Simulation summary

formula; space group; theory; result
lithium perchlorate (LiClO4); Pnma, no. 62; DFT (r2SCAN); energy offset between the first and second valence bands 0.00 eV
Ru2Ge3; P-4c2, no. 116; HSE06 + SOC; "thermoelectric power of the undoped crystal at 600 K with density-of-states scattering 629 μV/K; thermoelectric power of the undoped crystal at 900 K with density-of-states scattering 412 μV/K"